First-principles data

| Formula | Symmetry | Functional | Principal component of the electric field gradient at the oxygen site [×10²¹ V/m²] | Electric field gradient asymmetry η at the oxygen nucleus | O quadrupolar coupling constant C_Q (absolute value) [MHz] | Position of the highest-frequency peak in the oxygen NQR spectrum [MHz] | Principal component of the electric field gradient at the fluorine site [×10²¹ V/m²] | Electric field gradient asymmetry η at the fluorine nucleus |
|---|---|---|---|---|---|---|---|---|
| NaAtO2F2 | Cmcm | r²SCAN | 13.5 | 0.02 | 8.38 | 2.52 | 11.0 | 0.15 |